r²SCAN gives Hf2WC3 [P6_3/mmc, no. 194] a magnetic moment of 0.00 μB per formula unit.
r²SCAN predicts that CdBeS2 [F-43m, no. 216] has a magnetic moment of 0.00 μB per formula unit.
r²SCAN predicts that phosphoryl nitride [Pmmn, no. 59] has a magnetic moment of 0.00 μB per formula unit.
r²SCAN predicts that AgIO3 [Pnma] has a magnetic moment of 0.00 μB per formula unit.
r²SCAN predicts that CeCrGe3 [P63/mmc] has a magnetic moment of 0.00 μB per formula unit.
GGA-PBEsol gives FePdCo2 [I4/mmm] (remark: another spin order may be lower) a magnetic moment of 6.39 μB per formula unit.
r²SCAN gives NaLiBa2F6 [P4/mmm] a magnetic moment of 0.00 μB per formula unit.
DFT-LDA predicts that MnCoZn2 [I4/mmm, no. 139] (remark: other calculations of this phase find no net moment) has a magnetic moment of 4.01 μB per formula unit.
HISS predicts that LiSrCuCl5F [P1, no. 1] (remark: another spin order may be lower) has a magnetic moment of 2.00 μB per formula unit.
r²SCAN predicts that La3ScMg [C2/m] has a magnetic moment of 0.2 μB per formula unit.
GGA-PBEsol predicts that triiron tetraselenide [C2/m, no. 12] (remark: other calculations of this phase find no net moment) has a magnetic moment of 3.02 μB per formula unit.
GGA-PBE gives Tl5Ag9Te6 [P312] a magnetic moment of 0.00 μB per formula unit.
r²SCAN predicts that Lu5Ni2Sb [I4/mcm] has a magnetic moment of 0.00 μB per formula unit.
r²SCAN predicts that In2Ga2Hf5O16 [C2/m, no. 12] has a magnetic moment of 0.00 μB per formula unit.
r2SCAN+rVV10 predicts that In2AlAsP2 [Cmc2_1, no. 36] has a magnetic moment of 0.00 μB per formula unit.
r²SCAN predicts that GdScN2 [R-3m, no. 166] (remark: the magnetic order is undecided) has a magnetic moment of 7.0 μB per formula unit.